DFT results

compound	symmetry	system	functional	remark	result
K3Ru2O6	R3	-	DFT (r2SCAN)	-	density-of-states mass of conduction electrons 18 mₑ; electron effective density of states (Nc) at 300 K 1.9e+21 cm⁻³; gap to the next-higher conduction band in the same spin channel 0.00 eV; effective mass (holes) 19 mₑ; hole density-of-states effective mass 13 mₑ; valence band effective density of states N_v at 300 K 1.1e+21 cm⁻³
PtCu2Ho2Ba3O10	C2/m	-	DFT (r2SCAN)	-	ΔH_f -2.43 eV atom⁻¹
rubidium neptunium niobium oxide (Rb2NpNb3O12)	R-3m	-	DFT (r2SCAN)	-	ΔH_f -2.73 eV atom⁻¹
ordered Zr0.5Ti0.5SiO4	C222	-	r²SCAN+D3(BJ)-ATM	-	ΔH_f -3.07 eV atom⁻¹
YMg2Sn intermetallic	P4/mmm	-	DFT (r2SCAN)	-	4d orbital population per Y atom (occupied states) 2.7; centre of gravity of the occupied Y 4d states with respect to the Fermi energy -1.88 eV; 5s orbital population per Sn atom (occupied states) 1.5; centre of gravity of the occupied Sn 5s states with respect to the Fermi energy -7.75 eV; 5p orbital population per Sn atom (occupied states) 3.6; centre of gravity of the occupied Sn 5p states with respect to the Fermi energy -2.61 eV
C19H12ClN3O	P-1	-	r²SCAN+rVV10	-	formation energy relative to the convex hull 273 meV per atom; E_coh 5.38 eV atom⁻¹; density 1.57 g/cm³
cesium potassium indium iodide (Cs2KInI4)	P2/m	-	r²SCAN+rVV10	-	average electron effective mass 0.61 mₑ
zinc-blende ZnSe	-	Na diffusing interstitially, q=+1	DFT (r2SCAN)	this method missed its lab check	3D migration barrier 0.94 eV
calcium indate	Fd-3m	-	DFT (r2SCAN)	-	density 5.55 g/cm³; energy relative to competing phases 15 meV per atom; E_coh 4.84 eV atom⁻¹
CsKPdO2	C2/m	on the lattice of KRbPdO2	TASK	-	calculated minimum direct band gap 1.950 eV
TaK2I2Br4	P-1	-	r²SCAN+rVV10	-	ΔH_f -1.32 eV atom⁻¹
chalcopyrite BeGeN2	-	Dy-for-Ge substitution	hybrid DFT (HSE06)	further charges may be stable; 4f levels left out	(-1/0) defect level above the top of the valence band 0.89 eV; (-1/0) defect level below the bottom of the conduction band 3.57 eV
cesium orthotitanate	C2/m	-	DFT (PBEsol)	-	ΔH_f -1.72 eV atom⁻¹
1T-TaSe2/GeS monolayer contact	-	-	r²SCAN+rVV10	-	work of adhesion W_adh for rigid separation 0.319 J m⁻²; interlayer distance 3.183 Å; work function Φ of the contact 4.830 eV
ordered V2In0.5Ga0.5N	P-6m2	-	DFT (r2SCAN)	-	g(E_F) 0.57 per eV per atom
ordered Ag2Te0.5Se2.5	I4/m	-	DFT (r2SCAN)	-	unscreened Drude plasma frequency ħω_p 4.02 eV; minimum unscreened plasma energy over polarizations 3.47 eV; lowest plasmon energy 16.38 eV; solar absorptance of an opaque sample 40 %; VLT (10 nm film) 24 %; width of the hyperbolic region 0.27 eV